formula	space group	system	theory	result
C14H3F4	P-6	-	r2SCAN meta-GGA	least plasma energy over polarisations 0.10 eV; ratio of the second-greatest to the greatest of the three principal plasma energies 1; share of sunlight that a flat surface absorbs 66 %; transmittance of daylight through a film 10 nm thick 95 %; plasmonic quality −ε1/ε2 at 633 nm 0.00; reflectance at 633 nm 4 %
Ca7Nb8O24	Pm	wavelength: 633, thickness: 10	r2SCAN meta-GGA	least plasma energy over polarisations 3.51 eV; ratio of the second-greatest to the greatest of the three principal plasma energies 0.97; width of the clear window above the lowest plasmon 2.55 eV; reflectance at 633 nm 16 %; plasmonic quality −ε1/ε2 at 633 nm 0.00; lightness L* 23
Cu11CoIn4S16	P-4m2	wavelength: 555, thickness: 200	r2SCAN+rVV10	least plasma energy over polarisations 2.71 eV; ratio of the second-greatest to the greatest of the three principal plasma energies 0.96; reflectance at 555 nm 8 %; plasmonic quality −ε1/ε2 at 555 nm 0.00; lightness L* 37; redness a* 4